First-principles data

compound & symmetry & theory & Frohlich mass (hole) [m₀] & electron Fröhlich mass [m₀] \\
\hline
Cu2HgSiS4 & I-42m & r²SCAN & 0.93 & 0.18 \\
In$_2$CdSiAs$_4$ & #121 & r²SCAN & 0.41 & 0.049 \\